crystal & symmetry & theory & result \\
\hline
La8CuZn2 & C2/m & r²SCAN & shear modulus 13.2 GPa; Young's modulus 35.1 GPa; Poisson ratio 0.33; density 6.49 g/cm³; hydrostatic bulk modulus 34.4 GPa; universal anisotropy index 0.93 \\
Ca$_2$AgZn$_3$ & Cm, no. 8 & r²SCAN & shear modulus 21.8 GPa; Young's modulus 57.3 GPa; Poisson ratio 0.31; density 5.02 g/cm³; hydrostatic bulk modulus 51.1 GPa; universal anisotropy index 0.61 \\
Mo$_2$CrPd$_8$ & C2/m, no. 12 & r²SCAN & shear modulus 79.1 GPa; Young's modulus 209 GPa; Poisson ratio 0.32; density 11.1 g/cm³; hydrostatic bulk modulus 192 GPa; universal anisotropy index 0.75 \\
NaBO$_2$ & R$\bar{3}$c, no. 167 & r²SCAN & shear modulus 23 GPa; Young's modulus 60 GPa \\
Y2CuSi3 & P6/mmm & r²SCAN & shear modulus 77.0 GPa; Young's modulus 186 GPa; Poisson ratio 0.21; density 4.82 g/cm³; hydrostatic bulk modulus 102 GPa; universal anisotropy index 0.16 \\
Rb$_2$MnS$_2$ & Ibam, no. 72 & r2SCAN+rVV10 & shear modulus 9.7 GPa; Young's modulus 26.1 GPa; Poisson ratio 0.35; density 3.36 g/cm³; hydrostatic bulk modulus 28.0 GPa; universal anisotropy index 2.3 \\
La$_4$NiPt & P2$_1$/m, no. 11 & r²SCAN & shear modulus 13.2 GPa; Young's modulus 35.7 GPa; Poisson ratio 0.35; density 7.63 g/cm³; hydrostatic bulk modulus 36.4 GPa; universal anisotropy index 2.8 \\
ordered YNi$_2$Sn$_{0.5}$Ge$_{1.5}$ & P$\bar{4}$m2, no. 115 & r²SCAN & shear modulus 48.8 GPa; Young's modulus 130 GPa; Poisson ratio 0.33; density 7.52 g/cm³; hydrostatic bulk modulus 127 GPa; universal anisotropy index 0.36 \\